DFT results

Compound; Space group; Theory; V/N [Å³/atom]
intermetallic Sr₂AlAu; #38; PBEsol; 30.5